Simulation summary

- monoclinic C$_{6}$H$_{6}$N$_{2}$O$_{4}$S in Cc, pressurized to 1.5 GPa: HSE06+D3 longest distance from C to its first shell of neighbours 1.448 Å, change in volume -7.172 %
- tetragonal NbIr$_{4}$ in I4/m: HISS lowest optical phonon at the zone centre (negative if imaginary) 107.3 cm⁻¹
- tetragonal Zr$_{2}$Pt$_{2}$Ag in P4/mbm: r2SCAN colour CIELAB (L*) 74, colour CIELAB (a*) 0.00, colour CIELAB (b*) 2, colour CIELAB (C*) 2
- orthorhombic Rb$_{5}$VO$_{4}$F$_{2}$ in Amm2: r2SCAN electron density of states mass 0.71 m_e, effective density of conduction states at 300 K 1.5e+19 per cm³, distance to the next conduction band 0.26 eV, hole mass 5.8 m_e, hole density of states mass 16 m_e, effective density of valence states at 300 K 1.5e+21 per cm³